Calculated properties

Pr2SnS5 [Pbam, No. 55]; r²SCAN; principal component of the electric field gradient at the tin site: 3.70 ×10²¹ V/m²; η of the EFG at Sn: 0.20
Y2NiCu [P21/m]; r²SCAN; principal component of the electric field gradient at the nickel site: -3.70 ×10²¹ V/m²; η of the EFG at Ni: 0.30; Ni quadrupolar coupling magnitude: 14.5 MHz; frequency of the uppermost Ni NQR line: 7.35 MHz; principal component of the electric field gradient at the copper site: -4.92 ×10²¹ V/m²; η of the EFG at Cu: 0.30
Hf3Ni2CuZn3 [P-62m, No. 189]; r²SCAN; principal component of the electric field gradient at the hafnium site: 12.1 ×10²¹ V/m²; η of the EFG at Hf: 0.11; Hf quadrupolar coupling magnitude: 986 MHz; frequency of the uppermost Hf NQR line: 211 MHz; principal component of the electric field gradient at the nickel site: 6.88 ×10²¹ V/m²; η of the EFG at Ni: 0.00
SnSb4O12 [I4/mmm, No. 139]; r²SCAN; principal component of the electric field gradient at the tin site: -1.03 ×10²¹ V/m²; η of the EFG at Sn: 0.00; principal component of the electric field gradient at the antimony site: -12.8 ×10²¹ V/m²; η of the EFG at Sb: 0.57; Sb quadrupolar coupling magnitude: 167 MHz; frequency of the uppermost Sb NQR line: 47.6 MHz
SrY2Pd3 [P4/mmm, No. 123]; r²SCAN; principal component of the electric field gradient at the strontium site: -4.44 ×10²¹ V/m²; η of the EFG at Sr: 0.00; Sr quadrupolar coupling magnitude: 32.8 MHz; frequency of the uppermost Sr NQR line: 5.46 MHz; principal component of the electric field gradient at the yttrium site: 2.62 ×10²¹ V/m²; η of the EFG at Y: 0.00
LaMgCu2Ga2 [P-3m1, No. 164]; r²SCAN; principal component of the electric field gradient at the gallium site: 3.96 ×10²¹ V/m²; η of the EFG at Ga: 0.00; Ga quadrupolar coupling magnitude: 16.4 MHz; frequency of the uppermost Ga NQR line: 8.18 MHz
ScAgAu2 [Pmmn, No. 59]; r²SCAN; principal component of the electric field gradient at the scandium site: -0.44 ×10²¹ V/m²; η of the EFG at Sc: 0.93; Sc quadrupolar coupling magnitude: 2.35 MHz; frequency of the uppermost Sc NQR line: 0.458 MHz; principal component of the electric field gradient at the silver site: -2.66 ×10²¹ V/m²; η of the EFG at Ag: 0.94
Sr3Rh2Ga9 [Immm]; r²SCAN; principal component of the electric field gradient at the rhodium site: 4.57 ×10²¹ V/m²; η of the EFG at Rh: 0.36
YZnInTe3 [Cmcm, No. 63]; r²SCAN+rVV10; principal component of the electric field gradient at the yttrium site: 2.56 ×10²¹ V/m²; η of the EFG at Y: 0.52; principal component of the electric field gradient at the zinc site: -1.86 ×10²¹ V/m²; η of the EFG at Zn: 0.79; Zn quadrupolar coupling magnitude: 5.48 MHz; frequency of the uppermost Zn NQR line: 1.50 MHz
Na2TiTe3O12 [C2/m, No. 12]; r²SCAN; principal component of the electric field gradient at the sodium site: 2.04 ×10²¹ V/m²; η of the EFG at Na: 0.19; Na quadrupolar coupling magnitude: 5.13 MHz; frequency of the uppermost Na NQR line: 2.58 MHz; principal component of the electric field gradient at the titanium site: 2.00 ×10²¹ V/m²; η of the EFG at Ti: 0.80
Rb2Rh(IO3)6 [R-3]; r²SCAN; principal component of the electric field gradient at the iodine site: -54.4 ×10²¹ V/m²; η of the EFG at I: 0.30; I quadrupolar coupling magnitude: 906 MHz; frequency of the uppermost I NQR line: 267 MHz
LaSn2Sb [P4/mmm, No. 123]; r²SCAN+rVV10; principal component of the electric field gradient at the lanthanum site: 4.00 ×10²¹ V/m²; η of the EFG at La: 0.00; La quadrupolar coupling magnitude: 19.9 MHz; frequency of the uppermost La NQR line: 4.27 MHz; principal component of the electric field gradient at the tin site: 15.8 ×10²¹ V/m²; η of the EFG at Sn: 0.30
RbNaAgBi [P21/m, No. 11]; r²SCAN+rVV10; principal component of the electric field gradient at the rubidium site: -3.06 ×10²¹ V/m²; η of the EFG at Rb: 0.25; Rb quadrupolar coupling magnitude: 9.87 MHz; frequency of the uppermost Rb NQR line: 4.98 MHz; principal component of the electric field gradient at the sodium site: 0.55 ×10²¹ V/m²; η of the EFG at Na: 0.07
Cs2KFe(CN)6 [P21/c]; r²SCAN; principal component of the electric field gradient at the cesium site: -3.07 ×10²¹ V/m²; η of the EFG at Cs: 0.93; Cs quadrupolar coupling magnitude: 0.255 MHz; frequency of the uppermost Cs NQR line: 0.049 MHz; principal component of the electric field gradient at the potassium site: -0.44 ×10²¹ V/m²; η of the EFG at K: 0.30
RbGa(SeO4)2 [C2/m, No. 12]; r²SCAN; principal component of the electric field gradient at the rubidium site: -4.27 ×10²¹ V/m²; η of the EFG at Rb: 0.38; Rb quadrupolar coupling magnitude: 13.8 MHz; frequency of the uppermost Rb NQR line: 7.06 MHz; principal component of the electric field gradient at the gallium site: 1.40 ×10²¹ V/m²; η of the EFG at Ga: 0.79
Y5PSe4 [I4/mmm, No. 139]; r²SCAN; principal component of the electric field gradient at the phosphorus site: -1.57 ×10²¹ V/m²; η of the EFG at P: 0.00